Calculated properties

Q: What does DFT-r2SCAN give for GeTe in Pnma?
A: The band edge's slope at 300 K (valence edge at a fixed lattice) is 0.01 meV/K, the band edge's zero point shift (valence edge at a fixed lattice) is 4 meV and the band edge's shift at 300 K (valence edge at a fixed lattice) is 6 meV.

Q: What does r2SCAN+U shifted to the HSE06 gap give for Pb2MnWO6 in No. 62?
A: The refractive index at long wavelengths is 2.36, the electronic permittivity is 5.57, the refractive index at 589 nm is 2.46, the birefringence at long wavelengths is 0.073, the birefringence at 589 nm is 0.105 and the Abbe number is 17.

Task: estimate the DFT-PBEsol result for ordered Mg0.5Zn0.5O in No. 26.
Answer: lowest optical phonon at the zone centre (negative if imaginary) 95.58 cm⁻¹, mean electronic relative permittivity 3.764 and long-wavelength refractive index (mean over directions) 1.940

Task: estimate the DFT-PBEsol result for LiSc2TaO6 in R3 (+0.75% biaxial strain in the (0001) plane).
Answer: lowest optical phonon at the zone centre (negative if imaginary) 156.8 cm⁻¹

Q: What does MACE-MPA-0 (machine-learned potential) give for AgZr2Sn in No. 139?
A: The shear modulus (Hill average) is 38.77 GPa, the Young's modulus (Hill average) is 103.7 GPa, the elastic constant C11 is 140.2 GPa, the elastic constant C12 is 78.26 GPa, the elastic constant C13 is 94.62 GPa and the elastic constant C33 is 142.2 GPa.

Task: estimate the DFT-r2SCAN result for Ca5In2P6 in No. 55 (at 600 K).
Answer: frequency below which heat is carried (50%) 47 cm-1 and frequency below which heat is carried (90%) 148 cm-1

Q: What does DFT (LDA) give for HfRu2Si in Fm-3m?
A: The volume is 14.0 Å³ per atom.

Task: estimate the DFT-r2SCAN result for Ru2TiSi in No. 123.
Answer: width of hyperbolic range 0.00 eV and mean interband ε2 from 800 to 2500 nm 14

Task: estimate the DFT-r2SCAN result for Ag4Se2S in C2/m.
Answer: field gradient Vzz (Se) 42.5 ×10²¹ V/m², field gradient's asymmetry (Se) 0.04, field gradient Vzz (S) -4.67 ×10²¹ V/m², field gradient's asymmetry (S) 0.19, quadrupole coupling size (S) 7.84 MHz and highest NQR line (S) 3.94 MHz

Q: What does DFT-r2SCAN give for CrFe in No. 129?
A: The absorption of a small sphere in water (400 to 700 nm) is 10 μm²/μm³ and the absorption of a small sphere in water (700 to 1350 nm) is 3.9 μm²/μm³.

Q: What does MACE-MPA-0 (machine-learned potential) give for TiSi3C4 in No. 38?
A: The lowest optical phonon at the zone centre (negative if imaginary) is 132.6 cm⁻¹.

Q: What does DFT-r2SCAN give for ordered Ca2Sn0.75Ge0.25P2 in No. 1?
A: The mean electron mass is 0.71 electron masses.

Task: estimate the r2SCAN+rVV10 result for C12H12Ag2N8Zn in No. 114.
Answer: hole mass (in the ab plane) 33 m_e and hole mass (along c) 0.47 m_e

Task: estimate the DFT-HSE06 result for MgTi2O4 in No. 63.
Answer: volume 9.7 Å³ per atom

Q: What does DFT-r2SCAN give for Y2Ni3 in Immm?
A: The states at the Fermi level is 0.97 per eV per atom.

Task: estimate the DFT-r2SCAN result for Sc5CO5 in C2/m.
Answer: energy of formation -3.09 eV per atom

Task: estimate the DFT-r2SCAN result for Hf2SiN in No. 194.
Answer: lattice constant a 3.202 Å, lattice constant c 13.29 Å, density 11.23 g/cm³ and mean distance to the nearest neighbour 2.375 Å

Task: estimate the DFT-r2SCAN result for FeAu5 in No. 189.
Answer: resistivity times mean free path along worst axis 12.9 ×10⁻¹⁶ Ω m² and spin polarisation of current 57 %

Task: estimate the DFT-r2SCAN result for Hf5Si4 in P41212.
Answer: net moment 0.00 μB per atom

Q: What does r2SCAN+SOC give for Cs3Ge2Br7 in No. 139?
A: The valence spin splitting is 0.00 meV, the valence spin splitting coefficient α is 0.00 eV Å, the conduction spin splitting is 0.00 meV and the conduction spin splitting coefficient α is 0.00 eV Å.

Task: estimate the mBEEF result for CaSiPAs in No. 24.
Answer: volume 23.2 Å³ per atom

Task: estimate the r2SCANh result for Sr27Se20S6 in No. 166.
Answer: mass that the first step gives off as Se 38.2 %

Task: estimate the DFT (LDA) result for ordered K0.5Na0.5CuSe in No. 164 (remark: doubtful: the gap is so narrow that the bands may be crossed or inverted).
Answer: computed smallest direct gap 0.038 eV

Q: What does r2SCAN+rVV10 give for HgV2Se4 in No. 12?
A: The energy of formation is -0.66 eV per atom.